Simulation summary

According to WC, cubic lanthanum platinum oxide (La2Pt2O7) [Fd-3m] (remark: doubtful: it includes the strain energy of another functional's geometry) has a ΔHf of -2.0 eV per atom.